Simulation summary

Calculations on Br8 K6 V1 [Fm-3m] with r2SCAN+U+rVV10 yield a mean K Bader volume of 21.8 Å³, a mean V Bader volume of 13.0 Å³ and a mean Br Bader volume of 42.6 Å³.
With DFT-r2SCAN, we obtain for Ba1 Cu2 Ge2 [I4/mmm] a mean Ba Bader volume of 24.5 Å³, a mean Cu Bader volume of 15.8 Å³ and a mean Ge Bader volume of 22.2 Å³.
Calculations on Cu1 O9 P3 [P2_12_12_1] with DFT-r2SCAN yield a mean Cu Bader volume of 7.4 Å³, a mean P Bader volume of 2.8 Å³ and a mean O Bader volume of 14.4 Å³.
With DFT-r2SCAN, we obtain for magnesia (MgO) [Ibam] a mean Mg Bader volume of 4.9 Å³ and a mean O Bader volume of 18.0 Å³.
Calculations on Ge2 Y1 [Cmcm] with DFT-r2SCAN yield a mean Y Bader volume of 15.7 Å³ and a mean Ge Bader volume of 24.4 Å³.
Calculations on Co1 Pt14 V1 [P4/mmm] with DFT-r2SCAN yield a mean V Bader volume of 8.9 Å³, a mean Co Bader volume of 9.7 Å³ and a mean Pt Bader volume of 15.8 Å³.
Calculations on Cu1 In3 Ti12 [P4/mmm] with DFT-r2SCAN yield a mean Ti Bader volume of 15.0 Å³, a mean Cu Bader volume of 21.6 Å³ and a mean In Bader volume of 27.8 Å³.
With DFT-r2SCAN, we obtain for Co1 Sc1 Zn1 Zr1 [F-43m] a mean Sc Bader volume of 11.2 Å³, a mean Zr Bader volume of 16.1 Å³, a mean Co Bader volume of 21.5 Å³ and a mean Zn Bader volume of 20.5 Å³.